{"compound": "LaTi2Ga4", "space_group": "I4/mmm", "method": "DFT (r2SCAN)", "density of states within about 0.2 eV of the Fermi level [states/eV per atom]": 0.768}